Calculated properties

compound & space group & functional & result \\
\hline
SrBaGe$_{2}$O$_{6}$ & Fm$\bar{3}$m, cubic & DFT-r2SCAN & unit cell volume (40 atoms) 460.8 Å³; volume per atom 11.52 Å³ \\
Sr$_{2}$CaCu$_{6}$B$_{6}$O$_{18}$ & C2, monoclinic & r2SCAN+U & volume of the unit cell (132 atoms) 1583 Å³ \\
Sn2CGe & P-4m2 & revPBE & cell volume (Z = 1) 91.84 Å³ \\
Ta-Au compound TaAu$_{3}$ & P4/nmm, tetragonal & DFT-HSE06 & unit-cell volume 141.1 Å³; number of formula units Z 2; volume per atom 17.64 Å³ \\
V-Co compound V$_{3}$Co$_{2}$ & C2/c, monoclinic & DFT-HSE06 & unit-cell volume (Z = 4) 236.5 Å³ \\
AlNbO$_{4}$ (aluminum niobium oxide) & F$\bar{4}$3m, cubic & SevenNet-0 (machine-learned potential) & unit cell volume 586.9 Å³; number of formula units Z 4; volume per atom 24.46 Å³ \\
Ca$_{2}$LuRuO$_{6}$ (calcium lutetium ruthenium oxide) & C2/m, monoclinic & DFT-r2SCAN & unit-cell volume 251.8 Å³; number of atoms in the cell 20; volume per atom 12.59 Å³ \\
Co-Fe compound Co$_{2}$Fe & C2/c, monoclinic & DFT-PBEsol & unit-cell volume (12 atoms) 128.3 Å³; volume per atom 10.69 Å³ \\